Calculated properties

Crystal; Symmetry; Functional; Result
Zr3AlN; Cmcm; phonons alone in r²SCAN, at 300 K; "r2SCAN electron mean free path at room temperature, including any spin-orbit correction 5.1 nm; ρph(300 K) from r2SCAN with any SOC correction 31.80 μΩ·cm"
YThAs2; I4_1/amd; the Boltzmann equation for a metal (on r²SCAN's electron-phonon coupling, with PBEsol's spin-orbit correction); "r2SCAN electron mean free path at room temperature, including any spin-orbit correction 10.7 nm; ρph(300 K) from r2SCAN with any SOC correction 16.66 μΩ·cm; r2SCAN square-wire resistivity ρ (w = 8 nm, T = 300 K, any SOC correction included) 30.1 μΩ·cm; Drude scattering time τ at room temperature 14.1 fs; maximum-to-minimum directional resistivity ratio from r2SCAN with any spin-orbit coupling correction 1.01; electrical resistivity due to phonon scattering at room temperature in the direction of highest conductivity (r²SCAN plus any spin-orbit coupling correction) 16.56 μΩ·cm"